La2IrAgGe4 (Amm2) by r2SCAN → states at Fermi level with spin-orbit coupling 0.32 per eV per atom
BaAuIn2Sn (I4mm, #107) by r2SCAN → states at Fermi level with spin-orbit coupling 0.33 per eV per atom
Au2Ga13 (P-1, #2) by r2SCAN → states at Fermi level with spin-orbit coupling 0.35 per eV per atom
LaRhPdSn2 (P4/nmm) by r2SCAN → states at Fermi level with spin-orbit coupling 0.49 per eV per atom
ScPtGaGe (Cmc21) by r2SCAN → states at Fermi level with spin-orbit coupling 0.41 per eV per atom
PtCu2AuZn4 (Pmm2, #25) by r2SCAN → states at Fermi level with spin-orbit coupling 0.27 per eV per atom
TiV2W5 (I4/mmm, #139) by r2SCAN → states at Fermi level with spin-orbit coupling 0.90 per eV per atom, cohesive energy with spin-orbit coupling 6.51 eV/atom
Pt7Ag4 (Cm, #8) by r2SCAN → states at Fermi level with spin-orbit coupling 0.84 per eV per atom
Er3Pt (Pnma) by r2SCAN (remark: 4f levels left out) → states at Fermi level with spin-orbit coupling 0.95 per eV per atom
Ti6SiTe2 (P-62m) by r2SCAN → states at Fermi level with spin-orbit coupling 0.67 per eV per atom
Ti6RuSn2 (P-62m, #189) by r2SCAN → states at Fermi level with spin-orbit coupling 0.99 per eV per atom
Y5SbS5 (C2/m) by r2SCAN+rVV10 → states at Fermi level with spin-orbit coupling 0.28 per eV per atom
Ca2Ir3Al9 (C2/c, #15) by r2SCAN → states at Fermi level with spin-orbit coupling 0.33 per eV per atom, cohesive energy with spin-orbit coupling 4.77 eV/atom